DFT results

monoclinic Ga2Se5 (#12) / r²SCAN+D3(BJ) / unit cell volume: 348.8 Å³ / number of atoms in the cell: 14